Cs2TlCd2Cl7 (No. 139) | r2SCAN+rVV10 | average Bader volume of Cs: 38.0 Å³ | average Bader volume of Tl: 32.6 Å³ | average Bader volume of Cd: 15.2 Å³ | average Bader volume of Cl: 30.8 Å³
amorphous As39Ge26S35 | r2SCAN+rVV10 (remark: a learned potential made the glass; this method failed its lab check; its conductivities tend to be low) | Allen-Feldman thermal conductivity at 100 K: 0.170 W m-1 K-1 | Allen-Feldman thermal conductivity at 150 K: 0.186 W m-1 K-1 | Allen-Feldman thermal conductivity at 200 K: 0.193 W m-1 K-1 | Allen-Feldman thermal conductivity at 250 K: 0.197 W m-1 K-1 | Allen-Feldman thermal conductivity at 400 K: 0.202 W m-1 K-1 | Allen-Feldman thermal conductivity at 500 K: 0.203 W m-1 K-1
Cu3PS4 (I-42m), at 300 K | r2SCAN | grain-interior phonon thermal conductivity parallel to a at 100 nm grain size: 2.3 W m-1 K-1 | phonon thermal conductivity in the b direction inside one 100 nm grain: 2.3 W m-1 K-1 | intragranular κ_lat along the c axis (grain size 100 nm): 2.1 W m-1 K-1
NdRuAsO (No. 129) | HSE06 | intrinsic electrical conductivity divided by the relaxation time at 300 K: 150 ×10¹⁸ per Ω m s | intrinsic electrical conductivity divided by the relaxation time at 600 K: 150 ×10¹⁸ per Ω m s | intrinsic electrical conductivity divided by the relaxation time at 900 K: 150 ×10¹⁸ per Ω m s
Fe4Ir (No. 166) | r2SCAN | density: 11.06 g/cc | decomposition energy (negative if stable): 5 meV atom⁻¹ | cohesive energy per atom: 5.28 eV per atom | density of states at the Fermi level: 0.36 per eV per atom
Mg3ZnO4 (Pmm2), +3% biaxial strain in the (001) plane, other dimensions held | rigid-ion Morse (force field) | strain energy: 17.43 meV atom⁻¹ | mean biaxial stress (tension positive): 7.755 GPa
Ba2RhAuAs2 (No. 187) | r2SCAN+rVV10 | density of states at the Fermi level with spin-orbit coupling: 0.48 per eV per atom
SrAl2(P2O7)2 (No. 2) | r2SCAN | average Bader charge of Sr: 1.72 e | average Bader charge of Al: 2.63 e | average Bader charge of P: 3.90 e | average Bader charge of O: -1.61 e
Ag3F4 (No. 176) | r2SCAN | magnetic transition temperature from mean-field theory (MFT): 215 K | Weiss temperature: 155 K | energy span of the magnon dispersion: 1650 meV
Ti4RuFe3 (I4/mmm), I4/mmm order with 42% unlike pairs | PET-OMat-S (machine-learned potential) | energy difference ΔE with respect to the P4/mmm ordered configuration: 4.809 meV atom⁻¹
In2PbFeCl6 (No. 148), -1.6% axial strain in the [11-20] direction | HSE06 | largest single-site spin moment (m_max): 3.619 μB
half-Heusler TiPdSn | HSE06 | enthalpy of formation: -0.68 eV per atom
ErMgSn (I4/mmm) | r2SCAN | partial DOS of Er 5d states at EF per eV and Er atom: 0.56 | partial DOS of Sn 5s states at EF per eV and Sn atom: 0.010 | partial DOS of Sn 5p states at EF per eV and Sn atom: 0.22
Ti4LiAg (No. 123) | PBEsol | average volume per atom: 17.3 Å^3/atom
V3MoS8 (Cm) | r2SCAN+rVV10 | average phonon frequency of the V atoms: 272 1/cm | average phonon frequency of the Mo atoms: 218 1/cm | average phonon frequency of the S atoms: 288 1/cm
alpha-BeH2 (Ibam) | optB86b-vdW | modulus of elasticity in shear (isotropic): 26.4 GPa | Young's modulus (isotropic average): 59.6 GPa | isotropic Poisson's ratio: 0.127 | second-order elastic constant C11: 52.1 GPa | second-order elastic constant C12: 1.8 GPa | second-order elastic constant C13: 2.8 GPa